Computed values

GGA-PBEsol gives MgZnSn2As4 in Aem2 an E − E(I-4 ordering) of 21.13 meV/atom.